| Formula | Symmetry | System | Functional | Remark | Result | experiment |
|---|---|---|---|---|---|---|
| orthorhombic cupric sulfate | Pban | - | r2SCAN+U+rVV10 | - | energy above the convex hull 89 meV/atom; mass per unit volume 3.86 g/cm³ | CuSO4 (chalcocyanite, Pnma): density = 3.902 g/cm³ (synthetic, from X-ray cell) |
| cooperite (platinous sulfide) | - | - | r²SCAN | - | avg. Bader vol. (Pt) 20.5 Å³; avg. Bader vol. (S) 16.8 Å³ | - |
| triclinic C28H30N4O4 | P-1 | - | r2SCAN+rVV10 | - | m*h (∥ [1−11]) 1.6 m_e | - |
| tetragonal ordered GaAs0.5Sb0.5 | P4/nmm | - | PBEsol | doubtful | N(E) within ~0.2 eV of EF 0.323 states/eV per atom | - |
| orthorhombic Hg2BeTe3 | Cmc21 | native Te interstitial (Te_i) | r2SCAN+rVV10 with HSE06 band edges | - | unpaired-spin count for q = +2 0.00; unpaired-spin count for q = +1 1; unpaired-spin count for q = 0 0.00 | - |
| orthorhombic C5H7Cl2N5 | Pnma | - | r2SCAN+D3(BJ)+SOC | - | hole conductivity effective mass (directional harmonic mean) 1.821 m_e | - |
| rhombohedral B4C | R-3m | Al on C's site, site 3a at 0 0 0 | r2SCAN with HSE06 band edges | - | (0/+1) thermodynamic transition level above the valence band edge 1.10 eV; (0/+1) thermodynamic transition level below the conduction band edge 1.43 eV; (-1/0) thermodynamic transition level above the valence band edge 2.04 eV; (-1/0) thermodynamic transition level below the conduction band edge 0.49 eV | - |
| hexagonal MnFe | P-6m2 | ordering with P-6m2 symmetry, 64% of pairs unlike | PBEsol | doubtful | N(E) within ~0.2 eV of EF 1.076 states/eV per atom; spin polarization near the Fermi level 16.47 %; maximum local spin moment 0.914 μB | - |
| tetragonal NbPd7Sb2 | I4/mmm | - | r²SCAN | metallic, and in good metals electrons carry most of the heat | Pugh's ratio B/G 3.57; longitudinal acoustic velocity 4.52 km s⁻¹; shear sound velocity 2.04 km s⁻¹; average acoustic velocity 2.30 km s⁻¹; characteristic Debye temperature Θ 263 K; glass limit of κ_lat 0.70 W m⁻¹ K⁻¹ | - |
| monoclinic TeOF2 | P21 | F-on-O antisite defect (F_O), Wyckoff position 2a (0.2, 0.54, 0.94) | r2SCAN+rVV10 with HSE06 band edges | further charges may be stable | zero-phonon line for hole capture in charge state -1 3.35 eV; Franck–Condon shift for hole capture at charge -1 1.74 eV; average phonon energy ⟨ħω⟩ for hole trapping at a defect of charge -1 36 meV; classical NMP hole-capture barrier (initial charge state -1) 0.37 eV; emission peak energy for radiative hole capture in charge state -1 1.61 eV; FWHM at 300 K of the luminescence from hole capture by a centre of charge -1 0.76 eV | - |
| Y7Pt5In6Ge3 | P-6 | - | r²SCAN | - | mean atoms-in-molecules (AIM) charge on Y 1.72 e; mean atoms-in-molecules (AIM) charge on Pt -1.72 e; mean atoms-in-molecules (AIM) charge on In -0.12 e; mean atoms-in-molecules (AIM) charge on Ge -0.91 e | - |
| cubic trihafnium tetranitride | I-43d | - | revTPSS | - | formation energy -1.7 eV/atom | - |
| tetragonal CaMn2P2 | I4/mmm | - | TM | - | net spin moment 0.5 μB/atom | - |
| trigonal ordered SrTe0.4S0.6 | P-3m1 | - | r2SCAN+rVV10 | - | volume 31 Å³/atom | - |
| tetragonal SrAlN | P4/nmm | - | MACE-MPA-0 (machine-learned potential) | - | formation energy -0.7 eV/atom | - |
| cubic ScAl3(111) on top of hexagonal AgCoO2(0001) | - | - | r2SCAN+rVV10 with HSE06 band edges | this method failed a lab check: a barrier's change between two metals on one substrate | Schottky barrier Φn 1.49 eV; Schottky barrier Φp 1.30 eV | - |
| cubic CsF(100) grown on tetragonal Pb2ZrTiO6(110) [perovskite (100)] | - | - | r2SCAN+rVV10 with HSE06 band edges | - | valence-band edge of CsF above that of Pb2ZrTiO6 -2.97 eV | - |
| monoclinic Cs2RbCrO4 | C2 | - | r2SCAN+U | - | me* at 5° from c 5.0 m_e; b-axis electron effective mass 12 m_e; effective electron mass at 5° to the a* axis 38 m_e | - |
| monoclinic C9H10ClNO3 | Cc | - | r2SCAN+rVV10 | - | EFG Vzz (N) -5.83 ×10²¹ V/m²; EFG asymmetry parameter η at the N site 0.24; abs(CQ) for N 2.88 MHz; highest nuclear quadrupole resonance frequency of nitrogen 2.34 MHz; EFG Vzz (Cl) 35.6 ×10²¹ V/m²; EFG asymmetry parameter η at the Cl site 0.03 | - |
| Ga5Bi | Cmmm | - | r²SCAN | - | volume-normalised absorption cross-section of a small spherical particle in water over 400–700 nm 5.5 μm²/μm³; volume-normalised absorption cross-section of a small spherical particle in water over 700–1350 nm 1.1 μm²/μm³ | - |
| beta-strontium monoaluminate | P63 | - | r²SCAN | - | αa (300 K) 4.4 ppm/K; linear thermal expansion coefficient αb at 300 K 4.4 ppm/K; axial thermal expansivity αc at 300 K 7.7 ppm/K | - |
| orthorhombic UZr2C3 | Immm | - | r²SCAN | - | modulus of rigidity 134 GPa; elastic modulus 336 GPa | - |
| Fr2CeF6 | P-3m1 | - | r2SCAN+U | - | volume 22 Å³/atom | - |
| P in place of As at the interface of Al0.5Ga0.5As on GaAs(001) | - | 1.56×10¹⁴ per cm² | HSE06 | - | site energy when replacing arsenic in the interior of GaAs, with the main interface site taken as zero 0.06 eV; energy of the As-site substitutional defect in the first atomic layer on the GaAs side, relative to the primary interface site 0.03 eV; dopant energy on the As lattice site in the second Al0.5Ga0.5As atomic layer from the interface, relative to the primary interface site 0.00 eV; site energy when replacing arsenic in the interior of Al0.5Ga0.5As, with the main interface site taken as zero 0.00 eV | - |
| monoclinic Sr3Ga4Al2 | C2/m | - | r²SCAN | - | reflectivity at 450 nm 57 %; reflectivity at 550 nm 57 %; reflectivity at 633 nm 54 %; reflectivity at 650 nm 53 % | - |
| monoclinic YAgTeSe | P21 | - | r2SCAN+rVV10 | - | per-axis rms displacement of Ag atoms from equilibrium at 298 K 0.160 Å; per-axis rms displacement of Y atoms from equilibrium at 298 K 0.104 Å; per-axis rms displacement of Te atoms from equilibrium at 298 K 0.106 Å; per-axis rms displacement of Se atoms from equilibrium at 298 K 0.107 Å | - |
| monoclinic InSbS | C2/m | - | r2SCAN+rVV10 | - | layer thickness d (between outermost atomic centres) 3.15 Å; d_interlayer (bulk) 5.64 Å; shortest interlayer contact distance d_min 3.77 Å | - |
| hexagonal CaPtAl(10-10) surface | P-62m | film thickness 17.8 Å | PBEsol | - | E_surf 1.1 J m⁻² | - |
| trigonal CdZn5S4Se2 | P3m1 | shear strain of +6.75% between the [0001] and [11-20] directions | PBEsol+D3(BJ) | - | ΔE vs. the undeformed cell 6.604 meV/atom; τ 1.518 GPa | - |
| Na3CaMg3AlF14 | R-3m | - | r²SCAN | - | formation energy -3.7 eV/atom | - |
| orthorhombic Y2ZrO5 | Pnma | - | r²SCAN | - | per-axis rms displacement of Y atoms from equilibrium at 0 K 0.034 Å; per-axis rms displacement of Zr atoms from equilibrium at 0 K 0.031 Å; per-axis rms displacement of O atoms from equilibrium at 0 K 0.053 Å | - |
| orthorhombic AcSi3N5 | P212121 | - | r²SCAN | - | calculated minimum direct energy gap 4.04 eV; calculated band gap with SOC 4.04 eV | - |